Within PBEsol+U, monoclinic O₃V₂ is found to have a maximum polar LO phonon wavenumber of 691 cm-1.

AsCa₂I in R-3m, No. 166 was studied in r²SCAN and r²SCAN+rVV10, where its maximum polar LO phonon wavenumber equals 259 cm-1.

Within DFT (r2SCAN), NdOF in Pnma is found to have a maximum polar LO phonon wavenumber of 588 cm-1.

Within r²SCAN+U and HSE06, RbMnF₄·H₂O in C2/c, No. 15 is found to have a maximum polar LO phonon wavenumber of 3621 cm-1.

Within r²SCAN and r²SCAN+rVV10, GaSe2 in P-1 is found to have a maximum polar LO phonon wavenumber of 308 cm-1.

Within r²SCAN+U and HSE06, BaCoCuO₅Y in P4mm, No. 99 is found to have a maximum polar LO phonon wavenumber of 666 cm-1.

Within r²SCAN+U and HSE06, BCrO₃ in R-3c, No. 167 is found to have a maximum polar LO phonon wavenumber of 1392 cm-1.

monoclinic LaS₂ was studied in DFT (r2SCAN), where its maximum polar LO phonon wavenumber equals 298 cm-1.

Within r²SCAN and r²SCAN+rVV10, Ag₂AlSbTe₄ in I-4, No. 82 is found to have a maximum polar LO phonon wavenumber of 300 cm-1.

Within r²SCAN and r²SCAN+rVV10, HfSe₄Te in C2/m, No. 12 is found to have a maximum polar LO phonon wavenumber of 232 cm-1.

O₄Y₂Zn in C2/m, No. 12 was studied in DFT (r2SCAN), where its maximum polar LO phonon wavenumber equals 753 cm-1.

Ag₂S₃Si in Cmc2₁, No. 36 was studied in DFT (r2SCAN), where its maximum polar LO phonon wavenumber equals 602 cm-1.

InP₃Sr₃ in Pnma, No. 62 was studied in r²SCAN and r²SCAN+rVV10, where its maximum polar LO phonon wavenumber equals 317 cm-1.

SrV2O6 in Pnma was studied in DFT (r2SCAN), where its maximum polar LO phonon wavenumber equals 1058 cm-1.

Within r²SCAN and r²SCAN+rVV10, FeSn2(CN)6 in P-3 is found to have a maximum polar LO phonon wavenumber of 2136 cm-1.

Ge₂K₂O₆Zn in C222₁, No. 20 was studied in DFT (r2SCAN), where its maximum polar LO phonon wavenumber equals 870 cm-1.